Calculated properties

Crystal & Space group & Method & Reflectance (450 nm) [%] & Reflectance (550 nm) [%] & Reflectance (633 nm) [%] & Reflectance (650 nm) [%] \\
\hline
TaCoNiGa & F-43m & r²SCAN & 46 & 42 & 45 & 46 \\
Ti₃Zn₄ & #148 & r²SCAN & 52 & 53 & 55 & 55 \\